Computed values

## tetragonal intermetallic Mg₅PdAl (P4/mmm)
SG4 results
unit cell volume: 141.7 Å³
number of atoms in the cell: 7

## trigonal V₂Ti₄CN (P3̄m1)
SevenNet-0 (machine-learned potential) results
unit cell volume (8 atoms): 106.8 Å³
volume per atom: 13.35 Å³

## triclinic Cs₃NiO₆ (P1̄)
r2SCAN+U results
unit cell volume (Z = 2): 457.4 Å³

## NbOCl2 (P2/c)
r²SCAN results
unit cell volume (16 atoms): 342.1 Å³